First-principles data

[PET-OMAD-S (machine-learned potential)] CaBiN [Pmmn]: volume of the conventional unit cell (6 atoms) = 125.7 Å³
[PBEsol] Ge3SSeTe [P3m1]: cell volume (Z = 1) = 131.2 Å³, volume per atom = 21.87 Å³